ZnVO3 [Cmcm, no. 63]; PET-OMat-S (machine-learned potential); unit cell volume: 292.5 Å³; number of atoms in the cell: 20
Ti3Mo3Co7 [R3m, no. 160]; EAM (force field); cell volume V (hexagonal axes, 39 atoms): 536.6 Å³
W4GaS8 [F-43m, no. 216]; DFT (PBE); cell volume: 942.3 Å³; number of formula units Z: 4
HfNbMoN3 [P312, no. 149]; DFT (PBEsol); conventional cell volume (12 atoms): 128.1 Å³; volume per atom: 10.67 Å³
SrNiAg [P2_1/m, no. 11]; r2SCAN meta-GGA; volume of the conventional unit cell: 721.2 Å³; number of formula units Z: 10
Sr24Ca7GeO32 [R3m, no. 160]; r2SCAN meta-GGA; unit-cell volume (hexagonal axes, 192 atoms): 3166 Å³
indium telluride chloride (InTeCl) [P2_1/m, no. 11]; r2SCAN+rVV10; unit cell volume (6 atoms): 192.6 Å³
ordered Zr0.5Ti0.5Pt5P [I4/mmm, no. 139]; optPBE-vdW; volume of the conventional unit cell (28 atoms): 451.6 Å³
Cr6SnP [Pm-3, no. 200]; r2SCAN+rVV10; unit cell volume: 98.27 Å³; number of formula units Z: 1
Sc2InAl3N6 [P-3m1]; DFT (PBEsol); conventional cell volume: 119.7 Å³; number of formula units Z: 1
Be4CdTe5 [I-4m2, no. 119]; HSE06 hybrid DFT; cell volume: 492.0 Å³; number of atoms in the cell: 20; volume per atom: 24.60 Å³
Eu2BN2Cl [R-3m, no. 166]; r2SCAN meta-GGA; unit cell volume (hexagonal axes): 355.0 Å³; number of formula units Z: 3; volume per atom: 19.72 Å³
Sr2CrFeO5 [Fmm2, no. 42]; PBE+U; unit cell volume: 1022 Å³; number of formula units Z: 8
LiAgSe [P2_1, no. 4]; DFT (PBEsol); cell volume: 218.8 Å³; number of formula units Z: 4
IrP4 [Immm]; DFT-LDA; unit cell volume: 148.6 Å³; number of formula units Z: 2
Co3Ge [Immm, no. 71]; r2SCAN meta-GGA; cell volume V: 92.00 Å³; number of atoms in the cell: 8